Computed values

CHGNet 0.3.0 (machine-learned potential) run on NbTiO₄ (I-4m2) finished: unit-cell volume (12 atoms) = 151.6 Å³
DFT (PBE) run on BeCoP (Pnma) finished: unit-cell volume (Z = 4) = 128.4 Å³
PET-OMAD-S+D3(BJ) (machine-learned potential) run on Bi₃SbTe₆ (Cm) finished: conventional cell volume (20 atoms) = 621.6 Å³
r2SCAN meta-GGA run on Ag₃SrO₄ (Pm-3n) finished: conventional cell volume = 222.9 Å³, number of atoms in the cell = 16
PET-MAD-S 1.6+D3(BJ) (machine-learned potential) run on GaIn₃Se₄ (Pm) finished: unit cell volume = 223.5 Å³, number of atoms in the cell = 8
WC run on FeSi-type RuSi (P213) finished: cell volume = 104.3 Å³, number of atoms in the cell = 8
r2SCAN meta-GGA run on YZn2Al (P63/mmc) finished: cell volume = 150.8 Å³, number of formula units Z = 2
DFT (PBE) run on B2 AlCo (Pm-3m) finished: unit cell volume = 23.34 Å³, number of atoms in the cell = 2, volume per atom = 11.67 Å³
MEAM (force field) run on Ni₅Fe₂ (C2/m) finished: volume of the unit cell = 158.1 Å³, number of formula units Z = 2
r2SCAN meta-GGA run on InLiK₂F₆ (Fm-3m) finished: unit-cell volume = 551.4 Å³, number of atoms in the cell = 40
PET-OMat-S (machine-learned potential) run on WSiC₂ (P3m1) finished: unit cell volume = 140.0 Å³, number of formula units Z = 3
HSE06 hybrid DFT run on cubic perovskite TiSrO₃ finished: volume of the conventional unit cell (5 atoms) = 59.05 Å³
SevenNet-0 (machine-learned potential) run on In₄AgNi₃Co₃Pd (Pm) finished: volume of the conventional unit cell (12 atoms) = 202.1 Å³, volume per atom = 16.84 Å³
DFT (PBEsol) run on AlRbS₂ (Ama2) finished: volume of the conventional unit cell = 495.9 Å³, number of formula units Z = 4
MACE-MPA-0 (machine-learned potential) run on Pb₄Pd₇NiHf₄ (P-43m) finished: cell volume V (Z = 1) = 295.3 Å³
r2SCAN meta-GGA run on Pt₃Ba₃F₁₆ (P-1) finished: volume of the unit cell = 333.1 Å³, number of formula units Z = 1, volume per atom = 15.14 Å³
r2SCAN meta-GGA run on Mo₉Ge (P4/nmm) finished: cell volume (20 atoms) = 310.6 Å³
PET-OMat-S (machine-learned potential) run on WNbTaC₃ (P3m1) finished: unit cell volume (Z = 1) = 66.29 Å³
PET-OMAD-S (machine-learned potential) run on Na2S (Pnma) finished: cell volume (12 atoms) = 253.1 Å³, volume per atom = 21.09 Å³
r2SCAN meta-GGA run on Sn2Zn5S7 (R3m) finished: volume of the unit cell (hexagonal axes, 42 atoms) = 943.1 Å³
r2SCAN meta-GGA run on InBiNa₂Te₄ (P2/m) finished: unit cell volume = 253.9 Å³, number of formula units Z = 1, volume per atom = 31.73 Å³
r²SCAN+SOC run on GaTi₄C₂P (P-6m2) finished: cell volume V = 105.0 Å³, number of atoms in the cell = 8
r2SCAN meta-GGA run on MoCsF₄ (C2) finished: cell volume (24 atoms) = 502.1 Å³
r²SCAN+rVV10 run on HgCu₂SiTe₃Se (Cm) finished: volume of the conventional unit cell (Z = 2) = 418.6 Å³
MACE-MPA-0 (machine-learned potential) run on Zn₂AlFe₉ (P-3m1) finished: unit-cell volume = 145.1 Å³, number of formula units Z = 1
r²SCAN+D3(BJ)-ATM run on KTlSe2 (I4/mcm) finished: conventional cell volume (16 atoms) = 460.6 Å³
r²SCAN0 run on BaCl2 (P-62m) finished: unit-cell volume = 263.3 Å³, number of atoms in the cell = 9, volume per atom = 29.26 Å³
r2SCAN meta-GGA run on Sr₃As₂P (P-62m) finished: volume of the conventional unit cell = 361.3 Å³, number of formula units Z = 2, volume per atom = 30.11 Å³
r²SCANh run on Sr23CePoTe7O48 (P-1) finished: volume of the conventional unit cell (80 atoms) = 1194 Å³
rev-vdW-DF2 run on BiAsSe₃ (Pnma) finished: unit cell volume (20 atoms) = 531.2 Å³
DFT (PBEsol) run on Zr4InB7 (P-3m1) finished: unit-cell volume (Z = 2) = 278.9 Å³
r²SCAN+U+rVV10 run on C₄H₁₄N₂O₁₀Te₂V₂ (P2₁/c) finished: unit cell volume = 652.1 Å³, number of formula units Z = 2, volume per atom = 9.590 Å³